First-principles data

## AlIn$_{3}$LiGeSb$_{3}$ [No. 31]
DFT-r2SCAN results
volume: 28.8 A^3/atom

## InGaAs$_{2}$ (100) [zincblende (110)] on top of Ba$_{2}$SnO$_{4}$ (001), fit 2
r2SCAN+rVV10 results
work of interfacial separation: 0.549 J/m²
smallest cross-interface atomic separation: 2.17 Å
interface dipole potential step ΔV: 2.40 eV